Simulation summary

| Crystal | Symmetry | Theory | Lowest optical phonon at the zone centre (negative if imaginary) [cm⁻¹] | Resistivity from phonons at 300 K (in the basal plane) [μΩ cm] | Resistivity from phonons at 300 K (along c) [μΩ cm] | Electron-phonon coupling constant λ | Electrons' mean free path at 300 K [nm] |
|---|---|---|---|---|---|---|---|
| HfZr2N3 | P-3m1 | DFT (r2SCAN) | 119.8 | 16.89 | 17.95 | 0.872 | 4.517 |